DFT results

O12 Sr4 Tc1 V3 in Im-3m, No. 229; r2SCAN+U; net moment 0.00 μB/formula unit
Gd1 Na3 O3 in Pm-3m, No. 221; r2SCAN (remark: the magnetic order is undecided); magnetic moment 7.0 μB/formula unit
K1 S2 Sm1 in R-3m, No. 166; MS-PBEl (remark: other calculations of this phase find no net moment); total magnetic moment per formula unit 5.0 μB
Pb1 Pu3 in P4mm, No. 99; rev-vdW-DF2; total spin moment per formula unit 0.00 μB